- ordered Sn$_{0.2}$Ge$_{0.1}$Si$_{0.7}$ (space group R3m): GGA-PBEsol unit cell volume (hexagonal axes) 686.0 Å³, number of atoms in the cell 30, volume per atom 22.87 Å³